First-principles data

NiInB2O6 (P-1)
functional: r2SCAN+U
volume of the conventional unit cell (10 atoms): 94.10 Å³

ZrBaN2 (P4/nmm)
functional: PET-MAD-S 1.6 (machine-learned potential)
unit cell volume: 146.4 Å³
number of atoms in the cell: 8

Sn3CSi (R3m)
functional: vdW-DF-cx
conventional cell volume (hexagonal axes, Z = 6): 707.1 Å³

Hf2PbSrO6 (Pmm2)
functional: PBE
remark: doubtful
volume of the unit cell (10 atoms): 145.7 Å³

Heusler InAu2Y
functional: vdW-DF-C09
unit cell volume (Z = 4): 328.4 Å³
volume per atom: 20.53 Å³

Al2InSc3N6 (Cm)
functional: MACE-MPA-0 (machine-learned potential)
volume of the conventional unit cell (Z = 2): 258.0 Å³
volume per atom: 10.75 Å³

ThCN (C2/m)
functional: r²SCAN
unit cell volume (12 atoms): 203.5 Å³
volume per atom: 16.96 Å³

GaAg3Br2F6 (C2/m)
functional: r²SCAN
volume of the unit cell: 393.4 Å³
number of atoms in the cell: 24

AgYSeTe (R-3m)
functional: r2SCAN+SOC
cell volume (hexagonal axes, Z = 6): 655.7 Å³

V7Li2O9 (P-1)
functional: r²SCAN
cell volume V: 167.2 Å³
number of atoms in the cell: 18

Al2CuPt (I-4m2)
functional: SevenNet-l3i5 (machine-learned potential)
unit cell volume: 111.9 Å³
number of formula units Z: 2
volume per atom: 13.99 Å³

AgN2O4 (C2/m)
functional: r²SCAN
cell volume V (28 atoms): 415.2 Å³
volume per atom: 14.83 Å³

InNb4C2Te (P-6m2)
functional: r²SCAN
unit cell volume (Z = 1): 128.3 Å³

Co2ScAs2 (P4/nmm)
functional: r²SCAN
unit cell volume (10 atoms): 146.0 Å³
volume per atom: 14.60 Å³

NiAu3 (P63/mmc)
functional: PET-OMat-S (machine-learned potential)
unit cell volume (Z = 2): 129.7 Å³
volume per atom: 16.21 Å³

KEuS2O8 (P-3m1)
functional: r²SCAN
volume of the conventional unit cell: 199.9 Å³
number of atoms in the cell: 12